We ran r²SCAN on MgHfCo2 (space group P4/mmm) and found that its color coordinate L* is 77, its a* is -1, its colour coordinate b* is 2 and its CIE 1976 a,b chroma is 2.
When Sr2CaIrO6 (strontium calcium iridium oxide) (space group P21/c, no. 14) is calculated with r²SCAN, the net spin moment is 0.00 Bohr magnetons per atom.
We ran r²SCAN on EuNi2Si2 (europium nickel silicide) (space group I4/mmm, no. 139) and found that its PDOS(EF) of europium 5d orbitals per eV per atom of Eu is 0.59, its PDOS(EF) of europium 4f orbitals per eV per atom of Eu is 1.29, its PDOS(EF) of nickel 3d orbitals per eV per atom of Ni is 0.72 and its PDOS(EF) of silicon 3p orbitals per eV per atom of Si is 0.39.
When Ba8ScHf3Ta4O24 (space group Pm-3m, no. 221) (compare: mixture) is calculated with RPBE, the RPBE equilibrium volume is 14.73 Å^3/atom and the RPBE formation energy is -2.917 eV atom⁻¹.